First-principles data

orthorhombic Ca5Te4Se (space group Immm) by r2SCAN + spin-orbit coupling => valence-band spin-splitting energy 0.00 meV, valence-band spin-splitting coefficient α 0.00 eV Å, spin-orbit-induced spin splitting in the conduction band 0.00 meV, conduction-band spin-splitting constant α 0.00 eV Å
NaGaGe2O6 pyroxene by r2SCAN + spin-orbit coupling => valence-band spin-splitting energy 0.00 meV, valence-band spin-splitting coefficient α 0.00 eV Å, spin-orbit-induced spin splitting in the conduction band 0.00 meV, conduction-band spin-splitting constant α 0.00 eV Å
tetragonal Ag2CuPS4 (space group I-4) by r2SCAN + spin-orbit coupling => valence-band spin-splitting energy 42 meV, spin-orbit-induced spin splitting in the conduction band 0.00 meV
Ca2HfO4 (space group Pbca) by r2SCAN + spin-orbit coupling => valence-band spin-splitting energy 0.00 meV, valence-band spin-splitting coefficient α 0.00 eV Å, spin-orbit-induced spin splitting in the conduction band 0.00 meV, conduction-band spin-splitting constant α 0.00 eV Å
K4(Se2)(SeH)2 (space group C2/m) by r2SCAN + spin-orbit coupling => valence-band spin-splitting energy 0.00 meV, valence-band spin-splitting coefficient α 0.00 eV Å, spin-orbit-induced spin splitting in the conduction band 0.00 meV, conduction-band spin-splitting constant α 0.00 eV Å
trigonal N2H4·H2O (space group P3_121) by r2SCAN + spin-orbit coupling => valence-band spin-splitting energy 0.00 meV, spin-orbit-induced spin splitting in the conduction band 0.00 meV
triclinic C26H36Cd2N2Se6 (space group P-1) by r2SCAN + spin-orbit coupling => valence-band spin-splitting energy 0.00 meV, valence-band spin-splitting coefficient α 0.00 eV Å, spin-orbit-induced spin splitting in the conduction band 0.00 meV, conduction-band spin-splitting constant α 0.00 eV Å
monoclinic C14H20N2O4 (space group C2/c) by r2SCAN + spin-orbit coupling => valence-band spin-splitting energy 0.00 meV, valence-band spin-splitting coefficient α 0.00 eV Å, spin-orbit-induced spin splitting in the conduction band 0.00 meV, conduction-band spin-splitting constant α 0.00 eV Å
tetragonal Rb2MgCl4 (space group I4/mmm) by r2SCAN + spin-orbit coupling => valence-band spin-splitting energy 0.00 meV, valence-band spin-splitting coefficient α 0.00 eV Å, spin-orbit-induced spin splitting in the conduction band 0.00 meV, conduction-band spin-splitting constant α 0.00 eV Å
monoclinic C11H15N3O2 (space group C2/c) by r2SCAN + spin-orbit coupling => valence-band spin-splitting energy 0.00 meV, valence-band spin-splitting coefficient α 0.00 eV Å, spin-orbit-induced spin splitting in the conduction band 0.00 meV, conduction-band spin-splitting constant α 0.00 eV Å
trigonal BaZnAsH (space group P3m1) by r2SCAN + spin-orbit coupling => valence-band spin-splitting energy 19 meV, spin-orbit-induced spin splitting in the conduction band 0.00 meV, conduction-band spin-splitting constant α 0.14 eV Å
rhombohedral TlSrTeI (space group R3m) by r2SCAN + spin-orbit coupling => valence-band spin-splitting energy 69 meV, valence-band spin-splitting coefficient α 0.70 eV Å, spin-orbit-induced spin splitting in the conduction band 480 meV
orthorhombic Pd2Te3 (space group Pmmn) by r2SCAN + spin-orbit coupling => valence-band spin-splitting energy 0.00 meV, valence-band spin-splitting coefficient α 0.00 eV Å, spin-orbit-induced spin splitting in the conduction band 0.00 meV, conduction-band spin-splitting constant α 0.00 eV Å
Fr2Li3GaO4 (space group Ibam) by r2SCAN + spin-orbit coupling => valence-band spin-splitting energy 0.00 meV, valence-band spin-splitting coefficient α 0.00 eV Å, spin-orbit-induced spin splitting in the conduction band 0.00 meV, conduction-band spin-splitting constant α 0.00 eV Å
trigonal Rb3TlZn2F8 (space group P-3m1) by r2SCAN + spin-orbit coupling => valence-band spin-splitting energy 0.00 meV, valence-band spin-splitting coefficient α 0.00 eV Å, spin-orbit-induced spin splitting in the conduction band 0.00 meV, conduction-band spin-splitting constant α 0.00 eV Å
Ta2Mo2O11 (space group R-3m) by r2SCAN + spin-orbit coupling => valence-band spin-splitting energy 0.00 meV, valence-band spin-splitting coefficient α 0.00 eV Å, spin-orbit-induced spin splitting in the conduction band 0.00 meV, conduction-band spin-splitting constant α 0.00 eV Å
tetragonal CsK2Ca2Cl7 (space group I4/mmm) by r2SCAN + spin-orbit coupling => valence-band spin-splitting energy 0.00 meV, valence-band spin-splitting coefficient α 0.00 eV Å, spin-orbit-induced spin splitting in the conduction band 0.00 meV, conduction-band spin-splitting constant α 0.00 eV Å
monoclinic FrCl4F (space group C2/m) by r2SCAN + spin-orbit coupling => valence-band spin-splitting energy 0.00 meV, valence-band spin-splitting coefficient α 0.00 eV Å, spin-orbit-induced spin splitting in the conduction band 0.00 meV, conduction-band spin-splitting constant α 0.00 eV Å
Ag2SnCl6 (space group R-3) by r2SCAN + spin-orbit coupling => valence-band spin-splitting energy 0.00 meV, valence-band spin-splitting coefficient α 0.00 eV Å, spin-orbit-induced spin splitting in the conduction band 0.00 meV, conduction-band spin-splitting constant α 0.00 eV Å
orthorhombic MgCdTe2 (space group Amm2) by r2SCAN + spin-orbit coupling => valence-band spin-splitting energy 0.00 meV, valence-band spin-splitting coefficient α 0.14 eV Å, spin-orbit-induced spin splitting in the conduction band 0.00 meV, conduction-band spin-splitting constant α 0.18 eV Å
TlLuS2 (space group P63/mmc) by r2SCAN + spin-orbit coupling => valence-band spin-splitting energy 0.00 meV, valence-band spin-splitting coefficient α 0.00 eV Å, spin-orbit-induced spin splitting in the conduction band 0.00 meV, conduction-band spin-splitting constant α 0.00 eV Å
orthorhombic Fr3H2F (space group Immm) by r2SCAN + spin-orbit coupling => valence-band spin-splitting energy 0.00 meV, valence-band spin-splitting coefficient α 0.00 eV Å, spin-orbit-induced spin splitting in the conduction band 0.00 meV, conduction-band spin-splitting constant α 0.00 eV Å
triclinic C16H12ClNOS (space group P-1) by r2SCAN + spin-orbit coupling => valence-band spin-splitting energy 0.00 meV, valence-band spin-splitting coefficient α 0.00 eV Å, spin-orbit-induced spin splitting in the conduction band 0.00 meV, conduction-band spin-splitting constant α 0.00 eV Å
hexagonal KLuTe2 (space group P6_3/mmc) by r2SCAN + spin-orbit coupling => valence-band spin-splitting energy 0.00 meV, valence-band spin-splitting coefficient α 0.00 eV Å, spin-orbit-induced spin splitting in the conduction band 0.00 meV, conduction-band spin-splitting constant α 0.00 eV Å
MgCd2O3 (space group Cmc21) by r2SCAN + spin-orbit coupling => valence-band spin-splitting energy 0.00 meV, spin-orbit-induced spin splitting in the conduction band 0.00 meV
tetragonal NaTPB (space group I-42m) by r2SCAN + spin-orbit coupling => valence-band spin-splitting energy 0.00 meV, spin-orbit-induced spin splitting in the conduction band 0.00 meV
orthorhombic lanthanum sesquitelluride (space group Pnma) by r2SCAN + spin-orbit coupling => valence-band spin-splitting energy 0.00 meV, valence-band spin-splitting coefficient α 0.00 eV Å, spin-orbit-induced spin splitting in the conduction band 0.00 meV, conduction-band spin-splitting constant α 0.00 eV Å
monoclinic HgI3 (space group C2) by r2SCAN + spin-orbit coupling => valence-band spin-splitting energy 7 meV, valence-band spin-splitting coefficient α 0.14 eV Å, spin-orbit-induced spin splitting in the conduction band 140 meV
triclinic Lu4Zr3O12 (space group P-1) by r2SCAN + spin-orbit coupling => valence-band spin-splitting energy 0.00 meV, valence-band spin-splitting coefficient α 0.00 eV Å, spin-orbit-induced spin splitting in the conduction band 0.00 meV, conduction-band spin-splitting constant α 0.00 eV Å
tetragonal Ca2Ti2O5Br2 (space group I4/mmm) by r2SCAN + spin-orbit coupling => valence-band spin-splitting energy 0.00 meV, valence-band spin-splitting coefficient α 0.00 eV Å, spin-orbit-induced spin splitting in the conduction band 0.00 meV, conduction-band spin-splitting constant α 0.00 eV Å
triclinic C16H14Cl2Mo2N6O5 (space group P-1) by r2SCAN + spin-orbit coupling => valence-band spin-splitting energy 0.00 meV, valence-band spin-splitting coefficient α 0.00 eV Å, spin-orbit-induced spin splitting in the conduction band 0.00 meV, conduction-band spin-splitting constant α 0.00 eV Å
orthorhombic K2Be5As4 (space group Cmcm) by r2SCAN + spin-orbit coupling => valence-band spin-splitting energy 0.00 meV, valence-band spin-splitting coefficient α 0.00 eV Å, spin-orbit-induced spin splitting in the conduction band 0.00 meV, conduction-band spin-splitting constant α 0.00 eV Å